Computed values

AsYZr (P4/nmm); r2SCAN meta-GGA; unit cell volume: 134.3 Å³; number of atoms in the cell: 6
Mo5O27Si6 (P-1); r²SCAN+rVV10; volume of the conventional unit cell (Z = 2): 1121 Å³
Fe3MnO16P4 (Pm); r²SCAN+U; unit-cell volume (24 atoms): 274.8 Å³; volume per atom: 11.45 Å³
zinc(II) fluoride (Fm-3m); SevenNet-0 (machine-learned potential); conventional cell volume (12 atoms): 129.2 Å³
CrMnPt6 (P4/mmm); SevenNet-l3i5 (machine-learned potential); unit cell volume (Z = 1): 121.4 Å³
Rb3BiU3Se8 (R-3m); r²SCAN+rVV10; conventional cell volume (hexagonal axes, Z = 3): 1500 Å³; volume per atom: 33.33 Å³
Br4HgIn2Pb (C2/m); DFT-LDA (remark: doubtful: it relaxed to a cell whose proportions differ from the given one's by over 8%); conventional cell volume (Z = 2): 460.2 Å³
Nb2Si2Ti (P4/mbm); MS2; unit cell volume: 154.1 Å³; number of formula units Z: 2; volume per atom: 15.41 Å³